Computed values

Mg4Sc3S8 [C2/m] by r2SCAN meta-GGA → elastic constant (C44) 46.7 GPa, elastic constant (C55) 49.5 GPa, elastic constant (C66) 51.6 GPa, elastic constant (C15) -1.9 GPa, elastic constant (C25) 0.5 GPa, elastic constant (C35) -1.6 GPa
La4Ni3Si [Pmm2] by r2SCAN meta-GGA → elastic constant (C11) 81.1 GPa, elastic constant (C12) 43.7 GPa, elastic constant (C13) 62.1 GPa, elastic constant (C22) 96.4 GPa, elastic constant (C23) 42.7 GPa, elastic constant (C33) 82.0 GPa
DyRhZn [Pnma] by r2SCAN meta-GGA → elastic constant (C11) 156 GPa, elastic constant (C12) 95.5 GPa, elastic constant (C13) 75.4 GPa, elastic constant (C22) 135 GPa, elastic constant (C23) 105 GPa, elastic constant (C33) 167 GPa
MnP2S6 [C2] by r²SCAN+rVV10 and HSE06 → elastic constant (C44) 6.3 GPa, elastic constant (C55) 8.3 GPa, elastic constant (C66) 34.3 GPa, elastic constant (C15) -0.5 GPa, elastic constant (C25) -0.8 GPa, elastic constant (C35) -0.2 GPa
CuMnFeS4 [P4122] by r2SCAN meta-GGA → elastic constant (C11) 143 GPa, elastic constant (C12) 49.1 GPa, elastic constant (C13) 66.8 GPa, elastic constant (C33) 131 GPa, elastic constant (C44) 44.5 GPa, elastic constant (C66) 32.2 GPa
SrMg3Ge2 [C2/m] by r2SCAN meta-GGA → elastic constant (C44) 39.9 GPa, elastic constant (C55) 34.7 GPa, elastic constant (C66) 31.4 GPa, elastic constant (C15) 2.8 GPa, elastic constant (C25) -5.0 GPa, elastic constant (C35) 0.5 GPa
Mg2InSb2 [P-3m1] by r²SCAN+rVV10 → elastic constant (C11) 58.5 GPa, elastic constant (C12) 49.6 GPa, elastic constant (C13) 23.8 GPa, elastic constant (C33) 70.4 GPa, elastic constant (C44) 20.9 GPa, elastic constant (C14) -4.3 GPa
FeAl2Se3S [P1] by r2SCAN meta-GGA → elastic constant (C44) 35.6 GPa, elastic constant (C55) 35.3 GPa, elastic constant (C66) 32.8 GPa, elastic constant (C14) 1.0 GPa, elastic constant (C15) -2.9 GPa, elastic constant (C16) 1.8 GPa
Ca3Zn4 [Immm] by r2SCAN meta-GGA → elastic constant (C11) 37.6 GPa, elastic constant (C12) 34.6 GPa, elastic constant (C13) 27.5 GPa, elastic constant (C22) 56.4 GPa, elastic constant (C23) 40.7 GPa, elastic constant (C33) 51.7 GPa
GeSbTe3 [P21/m] by r²SCAN+rVV10 → elastic constant (C46) 1.3 GPa
BaV8O16 [P-1] by r²SCAN+U → elastic constant (C45) 0.1 GPa, elastic constant (C46) -1.5 GPa, elastic constant (C56) 0.2 GPa
LaMgGa3 [I-4m2] by r2SCAN meta-GGA → elastic constant (C11) 117 GPa, elastic constant (C12) 40.8 GPa, elastic constant (C13) 45.2 GPa, elastic constant (C33) 103 GPa, elastic constant (C44) 37.1 GPa, elastic constant (C66) 49.8 GPa
La2Cu2O5 [Pbam] by r2SCAN meta-GGA → elastic constant (C11) 174 GPa, elastic constant (C12) 114 GPa, elastic constant (C13) 98.9 GPa, elastic constant (C22) 205 GPa, elastic constant (C23) 78.7 GPa, elastic constant (C33) 269 GPa
Ca5Pd2Si [I4/mcm] by r2SCAN meta-GGA → elastic constant (C11) 70.5 GPa, elastic constant (C12) 31.7 GPa, elastic constant (C13) 31.7 GPa, elastic constant (C33) 53.2 GPa, elastic constant (C44) 24.0 GPa, elastic constant (C66) 24.6 GPa
Li2B2S5 [Cmcm] by r2SCAN meta-GGA → elastic constant (C11) 50.6 GPa, elastic constant (C12) 18.2 GPa, elastic constant (C13) 15.0 GPa, elastic constant (C22) 32.8 GPa, elastic constant (C23) 3.4 GPa, elastic constant (C33) 40.3 GPa
LaMoO4F [P21/c] by r2SCAN meta-GGA → elastic constant (C44) 19.0 GPa, elastic constant (C55) 34.1 GPa, elastic constant (C66) 25.4 GPa, elastic constant (C15) -6.2 GPa, elastic constant (C25) 1.8 GPa, elastic constant (C35) -12.1 GPa
Pd8CuSi2 [C2/m] by r2SCAN meta-GGA → elastic constant (C44) 70.6 GPa, elastic constant (C55) 27.4 GPa, elastic constant (C66) 61.8 GPa, elastic constant (C15) -16.4 GPa, elastic constant (C25) 6.1 GPa, elastic constant (C35) -2.2 GPa
Ca8Mg2Zn [C2/m] by r2SCAN meta-GGA → elastic constant (C44) 10.5 GPa, elastic constant (C55) 7.5 GPa, elastic constant (C66) 10.1 GPa, elastic constant (C15) -2.2 GPa, elastic constant (C25) 2.1 GPa, elastic constant (C35) -0.1 GPa
Y5Sn11 [Immm] by r2SCAN meta-GGA → elastic constant (C44) 31.8 GPa, elastic constant (C55) 36.0 GPa, elastic constant (C66) 60.1 GPa
C4H7Al3FN2O12P3 [P-1] by r²SCAN+rVV10 → elastic constant (C24) -0.1 GPa, elastic constant (C25) 10.6 GPa, elastic constant (C26) -9.7 GPa, elastic constant (C34) 5.7 GPa, elastic constant (C35) 9.1 GPa, elastic constant (C36) -6.0 GPa
HfNbC2 [P4/mmm] by r2SCAN meta-GGA → elastic constant (C11) 545 GPa, elastic constant (C12) 164 GPa, elastic constant (C13) 120 GPa, elastic constant (C33) 610 GPa, elastic constant (C44) 191 GPa, elastic constant (C66) 237 GPa
LaY7Sc2 [Immm] by r2SCAN meta-GGA → elastic constant (C44) 17.3 GPa, elastic constant (C55) 28.3 GPa, elastic constant (C66) 27.0 GPa
Fe3Si [P63/mmc] by r2SCAN meta-GGA → elastic constant (C11) 267 GPa, elastic constant (C12) 138 GPa, elastic constant (C13) 87.6 GPa, elastic constant (C33) 350 GPa, elastic constant (C44) 37.0 GPa
ordered W0.5Mo0.5 [C2/m] by r2SCAN meta-GGA → elastic constant (C46) 0.1 GPa